Calculated properties

- Sn(SeO3)2 in P-3: DFT-r2SCAN cell volume 137.7 Å³, number of atoms in the cell 9
- trigonal FrVS₂O₈ in P-3: r2SCAN+U cell volume (12 atoms) 189.5 Å³
- tetragonal Sb in P4/mmm: CHGNet 0.3.0 (machine-learned potential) cell volume 30.24 Å³, number of atoms in the cell 1
- trigonal zirconium titanium sulfide (ZrTiS₄) in P-3m1: DFT (LDA) cell volume 115.2 Å³, number of formula units Z 1
- rhombohedral cerium neodymium sulfide (CeNdS₂) in R-3m: r2SCAN+rVV10 cell volume (hexagonal axes, 12 atoms) 285.5 Å³, volume per atom 23.79 Å³
- orthorhombic palladium cobalt boride (PdCo₃B₂) in Fmm2: DFT-r2SCAN cell volume 229.1 Å³, number of atoms in the cell 24
- trigonal B₃AlP₂Sb₂ in P3m1: DFT-r2SCAN cell volume 139.7 Å³, number of atoms in the cell 8
- hexagonal magnesium niobium boride (MgNb₂B₆) in P6/mmm: DFT-r2SCAN cell volume 82.62 Å³, number of formula units Z 1, volume per atom 9.180 Å³